First-principles data

crystal, space group, method, absorption of a small sphere in water (400 to 700 nm) [μm²/μm³], absorption of a small sphere in water (700 to 1350 nm) [μm²/μm³]
Sc6AuP2Se3, "C2/m, monoclinic", r2SCAN, 18, 12
NiIrSn4, "P4/mmm, tetragonal", r2SCAN, 15, 6.0